Computed values

CdZn2Se2Te (space group P3m1, No. 156)
functional: PET-OMAD-S (machine-learned potential)
entropy at 298.15 K: 242.94 J/(mol K)